1. ScIr2Si2 (space group I4/mmm): r²SCAN net magnetization 0.00 Bohr magnetons per atom
2. MoP2O7 (space group P21): r²SCAN+U net magnetization 0.20 Bohr magnetons per atom
3. lithium calcium aluminum fluoride (space group P42nm): HSE06 net magnetization 0.00 Bohr magnetons per atom
4. VMnOs2 (space group Fm-3m): r²SCAN net magnetization 0.97 Bohr magnetons per atom
5. tantalum oxide dichloride (space group C2/m): r²SCAN+D4 net magnetization 0.00 Bohr magnetons per atom
6. BaPr2NiO5 (space group Immm): r²SCAN (remark: 4f moments left out) net magnetization 0.00 Bohr magnetons per atom
7. Fe2GeO4F (space group C2/c): r²SCAN+U net magnetization 0.00 Bohr magnetons per atom
8. Na2CdGeO4 (space group Pc): r²SCAN net magnetization 0.00 Bohr magnetons per atom